First-principles data

Mo$_3$Mn$_3$Ir$_3$SiGe$_2$ in Imm2, No. 44 by DFT-r2SCAN (remark: doubtful; another spin order may be lower) → magnetic moment per formula unit 6.22 μB
Ca2FeWO6 in Fm-3m by v2-sregTM (remark: doubtful: the run may have ended in a false, metastable or unconverged electronic or spin state; another spin order may be lower) → magnetic moment per formula unit 1.79 μB
Pt(BF4)F in P4/n by DFT-r2SCAN → magnetic moment per formula unit 0.00 μB
CeIr2 in Fd-3m by DFT-r2SCAN → magnetic moment per formula unit 0.40 μB
CeRu2B2 in Fddd, No. 70 by DFT-PBE → magnetic moment per formula unit 0.00 μB
LiYSe$_2$ in Cm, No. 8 by r²SCAN+rVV10 → magnetic moment per formula unit 0.00 μB
Fe6MnPdB4 in Amm2 by DFT-HSE06 (remark: another spin order may be lower) → magnetic moment per formula unit 19.49 μB
CaGdFeH$_6$ in F$\bar{4}$3m, No. 216 by DFT-r2SCAN (remark: the magnetic order is undecided) → magnetic moment per formula unit 8.00 μB
AgAlSi2As4 in I-4 by DFT-HSE06 → magnetic moment per formula unit 0.00 μB
Zn16Si16Sb31N in C2 by HSEsol → magnetic moment per formula unit 0.00 μB
K$_4$Sn$_3$Nb$_8$O$_{24}$ in R3m, No. 160 by DFT-r2SCAN → magnetic moment per formula unit 0.00 μB
Sc5Sb4S in I4/m by DFT-r2SCAN → magnetic moment per formula unit 0.00 μB
MgIn2F8 in C2/m by r²SCAN+rVV10 → magnetic moment per formula unit 0.00 μB
CaPt$_2$AlSi in P4/nmm, No. 129 by DFT-r2SCAN → magnetic moment per formula unit 0.00 μB
MnFeNi$_6$ in P4/mmm, No. 123 by revPBE → magnetic moment per formula unit 10.04 μB
Ni$_2$Sn in Fd$\bar{3}$m, No. 227 by DFT-r2SCAN → magnetic moment per formula unit 0.00 μB